Computed values

We ran PBEsol on chalcopyrite GaAgTe₂ and found that its cell volume V is 476.4 Å³ and its number of atoms in the cell is 16.

When Cd3CaO4 (Cmmm) is calculated with HSE06, the conventional cell volume (Z = 2) is 212.9 Å³.

When AlIn₂AsSb₂ (#8) is calculated with PBE, the unit cell volume is 766.7 Å³ and the number of formula units Z is 4.

We ran r2SCAN on IrVGe (#216) and found that its volume of the unit cell is 194.8 Å³ and its number of atoms in the cell is 12.

We ran vdW-DF-cx on chalcopyrite ZnSiP2 (I-42d) and found that its volume of the unit cell (16 atoms) is 301.8 Å³.

When W₄PoTe₁₁O₄₈ (#2) is calculated with r2SCANh, the volume of the conventional unit cell (Z = 1) is 755.2 Å³.

We ran r2SCAN on Al₁₀Ga₂NiMgSc (#99) and found that its volume of the conventional unit cell is 244.9 Å³ and its number of formula units Z is 1.

We ran SG4 on KRb₂P (#63) and found that its unit cell volume (16 atoms) is 602.6 Å³.

We ran AM05 on GeHfO₂S (#123) and found that its cell volume (5 atoms) is 82.06 Å³.

We ran MS-B86bl on BaSrLuAsO6 (F-43m) and found that its conventional cell volume (Z = 4) is 539.0 Å³.

We ran r2SCAN on Y₃O₄ (#63) and found that its volume of the unit cell (Z = 4) is 387.8 Å³.

We ran HSE06 on YZn2Ge (P4/mmm) and found that its volume of the unit cell (Z = 1) is 75.81 Å³ and its volume per atom is 18.95 Å³.

We ran PBEsol+U on AlAgS₂ (#166) and found that its cell volume (hexagonal axes) is 231.3 Å³ and its number of atoms in the cell is 12.

When Cd2MgZnSn4O12 (R3) is calculated with PBE, the conventional cell volume (hexagonal axes) is 759.2 Å³, the number of formula units Z is 3 and the volume per atom is 12.65 Å³.

When Cd₂Ag₃LiGe₂S₄Se₄ (#5) is calculated with r2SCAN, the unit-cell volume is 774.4 Å³, the number of formula units Z is 2 and the volume per atom is 24.20 Å³.

We ran PBEsol on B₂PSb (#156) and found that its cell volume V is 233.3 Å³, its number of formula units Z is 4 and its volume per atom is 14.58 Å³.

We ran PBEsol on Sb₂GaP₂As (#156) and found that its volume of the conventional unit cell (6 atoms) is 163.8 Å³.

When TiO₂ (#194) is calculated with MACE-MPA-0 (machine-learned potential), the cell volume (Z = 4) is 298.6 Å³ and the volume per atom is 24.89 Å³.

We ran r2SCAN on AlBN2 (P-4m2) and found that its volume of the unit cell is 64.17 Å³ and its number of atoms in the cell is 8.

We ran r2SCAN on Re5CN (P-6m2) and found that its unit cell volume (14 atoms) is 167.0 Å³.

When HfSiO₄ (#65) is calculated with PET-OMAD-S (machine-learned potential), the unit cell volume (Z = 2) is 121.2 Å³.

We ran r2SCAN on MoGaAl (Amm2) and found that its volume of the conventional unit cell (Z = 4) is 180.1 Å³.

When NiPt₅ (#189) is calculated with MEAM (force field), the cell volume V (Z = 1) is 86.78 Å³ and the volume per atom is 14.46 Å³.

We ran PBE on Co₂NiSi₆ (#71) and found that its unit cell volume (Z = 2) is 234.6 Å³.

We ran PBEsol on Bi₂N (#141) and found that its unit cell volume is 250.9 Å³ and its number of formula units Z is 4.

We ran PBE on NbY₃O₇ (#65) and found that its unit cell volume (22 atoms) is 300.6 Å³.

When Li₁₂NaKS₇ (#107) is calculated with r2SCAN+rVV10, the cell volume V (42 atoms) is 689.6 Å³.

We ran rVV10 on Ba2GdInTe5 (Cmc21) and found that its unit cell volume (36 atoms) is 1351 Å³.

When Cu₄CoTa (#216) is calculated with HSE06, the unit cell volume is 296.0 Å³, the number of atoms in the cell is 24 and the volume per atom is 12.33 Å³.

We ran rVV10 on C₇H₇NO₃Se (#2) and found that its volume of the unit cell (38 atoms) is 382.2 Å³ and its volume per atom is 10.06 Å³.

When AlSc₅N₆ (#12) is calculated with PET-OMAD-S (machine-learned potential), the conventional cell volume is 256.6 Å³ and the number of formula units Z is 2.

We ran r2SCAN on TaLuCa₂O₆ (#7) and found that its unit cell volume (20 atoms) is 258.8 Å³ and its volume per atom is 12.94 Å³.